DFT results

Q: What does r2SCAN give for AlNi₂Tb₂ (Immm)?
A: The S_vib at 50 K is 24.0 J/(mol K), the S_vib at 100 K is 71.5 J/(mol K), the S_vib at 200 K is 142.0 J/(mol K), the S_vib at 298 K is 188.5 J/(mol K), the S_vib at 600 K is 273.5 J/(mol K) and the S_vib at 1000 K is 336.5 J/(mol K).

Q: What does r2SCAN give for Pd₃NbMg₂ (P4/mmm)?
A: The E above hull is 36 meV/atom, the cohesive energy is 4.25 eV per atom, the density of states at the Fermi energy is 0.38 per eV per atom, the γ_bare is 5.40 mJ/(mol K²) and the crystallographic density D_x is 8.10 g/cc.

Task: estimate the r2SCAN result for CoMn (Imma).
Answer: E above hull 90 meV/atom, cohesive energy 4.08 eV per atom, density of states at the Fermi energy 0.46 per eV per atom, γ_bare 2.18 mJ/(mol K²) and crystallographic density D_x 7.63 g/cc

Task: estimate the r2SCAN result for GaCuPtNi (Pmmm).
Answer: E above hull 0.0 meV/atom, cohesive energy 4.66 eV per atom, density of states at the Fermi energy 0.28 per eV per atom, γ_bare 2.68 mJ/(mol K²), crystallographic density D_x 12.63 g/cc and DFT+SOC formation energy -0.381 eV per atom

Task: estimate the r2SCAN result for GaPdYCa (Amm2).
Answer: E above hull 89 meV/atom, cohesive energy 3.95 eV per atom, density of states at the Fermi energy 0.94 per eV per atom, γ_bare 8.80 mJ/(mol K²) and crystallographic density D_x 5.35 g/cc

Task: estimate the r²SCAN+rVV10 result for VSe₄ (C2/c).
Answer: S_vib at 50 K 26.5 J/(mol K), S_vib at 100 K 68.5 J/(mol K), S_vib at 200 K 133.5 J/(mol K), S_vib at 298 K 178.5 J/(mol K), S_vib at 600 K 262.0 J/(mol K) and S_vib at 1000 K 325.0 J/(mol K)

Task: estimate the r²SCAN+U result for Mn₃LaBa₄O₁₂ (R3̄m).
Answer: S_vib at 50 K 56 J/(mol K), S_vib at 100 K 164 J/(mol K), S_vib at 200 K 358 J/(mol K), S_vib at 298 K 510 J/(mol K), S_vib at 600 K 824 J/(mol K) and S_vib at 1000 K 1070 J/(mol K)

Task: estimate the PBEsol+DMFT result for CuNiIr₄ (P3m1).
Answer: coefficient of the T-linear term in the electronic heat capacity 21.000 mJ/(mol K²)